Computed values

Crystal	Symmetry	Theory	Result
Sm2(CN2)3	C2/m	r²SCAN	unit cell volume (22 atoms) 299.0 Å³
Ag2ICl	P4/mmm	PET-OMAD-S (machine-learned potential)	unit cell volume 95.20 Å³; number of atoms in the cell 4; volume per atom 23.80 Å³
VOBr	Pmmn	r2SCAN+D3(BJ)	unit cell volume 107.7 Å³; number of atoms in the cell 6; volume per atom 17.95 Å³
ReTe2	P6_3/mmc	r2SCAN+rVV10	unit cell volume (Z = 2) 159.0 Å³
Y2Sc4AsS5	P1	PET-MAD-S 1.6 (machine-learned potential)	unit cell volume 232.5 Å³; number of formula units Z 1; volume per atom 19.38 Å³
LiSn2Te3	P3_112	r²SCAN	unit cell volume 530.1 Å³; number of formula units Z 3
Zr3Hg	Pm-3n	LDA	unit cell volume (8 atoms) 163.6 Å³
LaYGaSi	F-43m	PBEsol+SOC	unit cell volume (Z = 4) 370.6 Å³; volume per atom 23.16 Å³
Lu2Fe2O7	Fd-3m	r2SCAN+U	unit cell volume (Z = 8) 974.2 Å³; volume per atom 11.07 Å³
AlSiS3	R-3	r2SCAN+rVV10	unit cell volume (hexagonal axes, 30 atoms) 578.7 Å³
Zn2Ga2S5	C2	r2SCAN+rVV10	unit cell volume (Z = 2) 367.4 Å³
Pt5InP	P4/mmm	r²SCAN	unit cell volume 110.3 Å³; number of atoms in the cell 7; volume per atom 15.76 Å³
B2 ScAl	Pm-3m	r²SCAN	unit cell volume 38.35 Å³; number of atoms in the cell 2
Ta3VN4O4	Cm	r²SCAN	unit cell volume (24 atoms) 311.9 Å³; volume per atom 13.00 Å³
Pb2CGe	P-4m2	PET-OMat-S (machine-learned potential)	unit cell volume (4 atoms) 104.2 Å³
Ti5Ir6Al	Immm	HSE06	unit cell volume 348.0 Å³; number of formula units Z 2